First-principles data

| formula | symmetry | theory | calculated lowest direct bandgap [eV] | calculated band gap including spin-orbit coupling [eV] | calculated smallest direct gap including spin–orbit coupling (SOC) [eV] |
|---|---|---|---|---|---|
| Rb2TeCl4F2 | C2/m | HSE | 3.91 | 3.45 | 3.73 |